formula  space group  method  remark  result
Mn$_3$NiZnB$_4$  Imm2  r2SCAN meta-GGA  -  total spin moment 7.51 μB/formula unit
Dy$_2$FeCo$_3$  R$\bar{3}$m  r2SCAN meta-GGA  4f moments left out  total magnetic moment 4.99 μB per formula unit
LuAl$_3$O$_6$  P2$_1$/c  r2SCAN meta-GGA  -  net moment per formula unit 0.00 μB
Mn7Ge  Fm-3m  GGA-PBEsol  doubtful; another spin order may be lower  magnetic moment per formula unit 6.89 μB
TbPd3Au2  Cmmm  r2SCAN meta-GGA  4f moments left out  magnetic moment 0.00 μB per formula unit
Sn$_2$SiTe$_6$  P1  r2SCAN+rVV10  -  total spin moment 0.00 μB per formula unit
La5MgIn3  P63/mcm  r2SCAN meta-GGA  -  total spin moment per formula unit 0.00 μB
Tl$_3$Fe$_2$Cl$_9$  P$\bar{3}$m1  PBE+U  -  total magnetization per formula unit 0.00 μ_B
BaAl$_2$Mn$_2$O$_8$  P$\bar{3}$  LDA+U  another spin order may be lower  total magnetic moment 6.00 μB per formula unit
ZrIrIn  P$\bar{6}$2m  r2SCAN meta-GGA  -  total spin moment per formula unit 0.08 μB
CsCl-type MgAu  -  r2SCAN meta-GGA  -  total magnetic moment 0.00 μB per formula unit
stannite Cu$_2$HgGeS$_4$  I$\bar{4}$2m  r2SCAN meta-GGA  -  total magnetic moment 0.00 μB per formula unit
CoSn3  Cmce  r2SCAN meta-GGA  -  total spin moment 0.00 μB/formula unit
Ti$_8$Ge$_2$Sb  C2/m  r2SCAN meta-GGA  -  net magnetic moment 0.00 μB/formula unit
GdPdSb$_2$  P4/nmm  r2SCAN meta-GGA  -  total magnetic moment 0.00 μB/formula unit
MgZn$_2$BeO$_4$  I$\bar{4}$2m  r2SCAN meta-GGA  -  magnetic moment 0.00 μB per formula unit